Computed values

G0W0+BSE gives rhombohedral PbTiSr2O6 (No. 148) a refractive index n at 589 nm with electron-hole interaction of 2.487.
MS1 predicts that the (11-20) rhombohedral TaTlF6 surface (No. 166) (thickness t = 11.6 Å) has a surface electron affinity of 3.70 eV.
GGA-PBEsol gives rhombohedral LaOH (No. 166) a formation enthalpy of -2.24 eV atom⁻¹.
r²SCAN gives La2Cu3Zn6 (P-62m) a ρλ along the worst axis of 21.1 ×10⁻¹⁶ Ω m².
MS0 predicts that rhombohedral BiScMg2O6 (No. 146) has a m_e* of 0.56 m₀.
r²SCAN gives orthorhombic ScAg2F5 (No. 62) a B_0 of 71 GPa.
r²SCAN gives orthorhombic Au3Pd2 (No. 63) a reflectance (λ = 450 nm) of 53 %, a reflectance (λ = 550 nm) of 58 %, a reflectance (λ = 633 nm) of 61 % and a reflectance (λ = 650 nm) of 61 %.
r²SCAN predicts that rhombohedral U3NiCs2O12 (No. 166) has a bandgap (r2SCAN, SOC not included) of 1.28 eV.
r²SCAN+rVV10 gives monoclinic GaIn13MnMgLiAs16 (No. 5) a B_0 of 59 GPa.
r²SCAN predicts that K6Cd3O (C2/m) has a lowest optical-branch frequency at the BZ center (negative for an imaginary mode) of 11.02 cm-1.
GGA-PBEsol gives monoclinic RuY2LiO6 (No. 12) a maximum site-projected spin moment of 1.929 μ_B.
r²SCAN gives orthorhombic In5Pd3Mg2 (No. 36) a formation enthalpy of -0.42 eV atom⁻¹.
r²SCAN gives cubic Zn2Zr3O (No. 213) a shear modulus of 73 GPa and a Young modulus of 185 GPa.
r²SCAN gives triclinic MoCrTa4Ti4 (No. 2) an average nearest-neighbor distance around Cr (CN = 8) of 2.652 angstrom.
r²SCAN predicts that hexagonal FeNi2S3 (No. 193) has a calculated minimum direct band gap of 0.44 eV.
r²SCAN+rVV10 predicts that the orthorhombic GeSe(001)/cubic GaP(110) interface has an ideal work of separation (W_sep) of 0.621 J m-2, a minimum atom–atom distance between film and substrate of 2.42 angstrom and an interface dipole Δ of -0.615 eV.
r²SCAN+rVV10 gives triclinic C20H16O2 (No. 2) a formation enthalpy of -0.07 eV atom⁻¹.
MACE-MPA-0 (machine-learned potential) gives tetragonal In2Y4O (No. 139) a lowest optical-branch frequency at the BZ center (negative for an imaginary mode) of 63.02 cm-1.
r²SCAN, with independent particles predicts that orthorhombic scandium monocarbide (ScC) (No. 62) has an extinction coefficient k of the film at 193 nm of 2.03, a n (film, λ = 193 nm) of 2.18 and an absorber thickness for OD = 3 at λ = 193 nm of 52 nm.
r²SCAN gives BaNi2Ga (R-3m) an imaginary dielectric function ε_2 (interband only) at 0.5 eV of 74, an imaginary dielectric function ε_2 (interband only) at 0.75 eV of 20, an imaginary dielectric function ε_2 (interband only) at 1 eV of 13, an imaginary dielectric function ε_2 (interband only) at 1.25 eV of 12, an imaginary dielectric function ε_2 (interband only) at 1.5 eV of 15 and an imaginary dielectric function ε_2 (interband only) at 2 eV of 12.
HSE06 predicts that monoclinic VCa3O4 (No. 13) has a lowest optical-branch frequency at the BZ center (negative for an imaginary mode) of 176.3 cm-1.
HSE06 gives tetragonal CdCu2Cl4 (No. 111) a formation enthalpy of -0.89 eV atom⁻¹.
GGA-PBEsol gives rhombohedral GaRh2Ba2 (No. 166) a lowest optical-branch frequency at the BZ center (negative for an imaginary mode) of 31.94 cm-1.
r²SCAN gives Ta6NbRu5 (Immm) a Fermi-level density of states of 0.69 per eV per atom.